First-principles data

We ran r2SCAN on LiSr2ScB4O10 in P21/c and found that its magnetic moment is 0.00 μB/formula unit. When Hf2VS4Te2 in C2/m is calculated with LDA (remark: another spin order may be lower), the magnetic moment is 1.52 μB/formula unit. We ran r2SCAN on NaNi6In13 in I-4m2 and found that its total magnetization is 0.00 μB per formula unit. When BaPt2Ag3 in P6/mmm is calculated with r2SCAN, the total spin moment per formula unit is 0.00 μB. When UOI in P4/nmm is calculated with r²SCAN+D4, the total magnetization is 0.00 μB per formula unit. We ran r²SCAN+U+rVV10 on K2MnInCl6 in P-1 and found that its total spin moment per formula unit is 0.00 μB. When PuIn5 in Cmmm is calculated with r2SCAN, the net magnetic moment is 0.00 μB per formula unit. When stannite Cu2BeSnS4 is calculated with HSE06, the magnetic moment per formula unit is 0.00 μB. We ran r2SCAN on KSr7Ti5V3N16 in P4mm and found that its total spin moment is 0.28 μB per formula unit. When MnCr2V3O6(OH)6 in P1 is calculated with r2SCAN, the total spin moment is 0.00 μB per formula unit. When CaHfO2(OH)2 in Fdd2 is calculated with r²SCAN+rVV10, the magnetic moment per formula unit is 0.00 μB. When SnBrCl in Pnma is calculated with PBE, the magnetic moment is 0.00 μB/formula unit. We ran r2SCAN on YPd5Se in P4/mmm and found that its total spin moment per formula unit is 0.00 μB. We ran r²SCAN+U on MoBO3 in P63/m and found that its total magnetic moment is 0.00 μB per formula unit. We ran B3PW91 on MgFeC2O6 in R-3 (remark: other calculations of this phase find no net moment) and found that its magnetic moment is 4.0 μB/formula unit. We ran r2SCAN on Zr4Ta2C5 in P-3m1 and found that its net magnetic moment is 0.00 μB/formula unit. We ran HSEsol on Heusler Co2MnGa in Fm-3m and found that its total magnetic moment is 6.11 μB per formula unit. When VS3 in P-1 is calculated with rVV10, the total magnetic moment is 0.00 μB/formula unit. We ran r2SCAN on Pd2SbTe in Fm-3m and found that its magnetic moment per formula unit is 0.00 μB. We ran HSE03 on Mn3GaN in Pm-3m and found that its magnetic moment per formula unit is 9.55 μB. We ran r²SCAN+rVV10 on Au3Ta7O19 in P63/m and found that its magnetic moment is 0.00 μB per formula unit. When MgHf2S4 in P2/m is calculated with r2SCAN, the total magnetization is 0.00 μB per formula unit. When Pb3Ni2O4(PO4)2 in C2/m is calculated with r²SCAN+U (remark: the magnetic order is undecided), the net moment is 0.07 μB/formula unit. When CrTi4N5 in I4/m is calculated with r2SCAN, the net magnetic moment is 0.00 μB per formula unit. When Zr3V2Si3C in P63/mcm is calculated with PBEsol, the total spin moment is 0.00 μB per formula unit. We ran r2SCAN on Cs2Pt7 in P6/m and found that its magnetic moment is 0.00 μB per formula unit. We ran PBEsol on CeFe2Zn3 in P6/mmm (remark: doubtful) and found that its net magnetic moment is 0.00 μB/formula unit. When Sr8Y3Cu8Nb4O29(BO3) in P1 is calculated with r²SCAN+U, the magnetic moment is 0.00 μB/formula unit. We ran r2SCAN on Ba2YbNbO6 in Fm-3m and found that its magnetic moment is 1.0 μB per formula unit. When NaFeO2 in P3121 is calculated with HSE06, the total spin moment per formula unit is 0.00 μB. When MnAl in Pm-3m is calculated with MS1 (remark: another spin order may be lower), the magnetic moment per formula unit is 3.13 μB. We ran r2SCAN on Ba4ZrS6 in R-3c and found that its total magnetic moment is 0.00 μB/formula unit.